First-principles data

Ca2Sc3Se6 (space group C2/m) was studied in DFT-LDA, where its density of states within about 0.4 eV of the Fermi energy equals 0.361 states/eV per atom. Within r²SCAN, CuMgSr (space group No. 12) is found to have an elastic stiffness C46 of 3.1 GPa. the (11-20) MnYCsBr6 surface (space group No. 149) (7.0 Å slab) was studied in r2SCAN+rVV10, where its surface energy per unit area equals 0.17 J/m2. PuSr3N4 (space group No. 42) was studied in r²SCAN, where its per-atom electron population of the occupied Pu(6d) states equals 2.1, its occupied Pu 6d band center relative to the valence band maximum equals -2.98 eV, its per-atom electron population of the occupied Pu(5f) states equals 5.0, its occupied Pu 5f band center relative to the valence band maximum equals -1.87 eV, its per-atom electron population of the occupied N(2p) states equals 4.2 and its occupied N 2p band center relative to the valence band maximum equals -2.30 eV.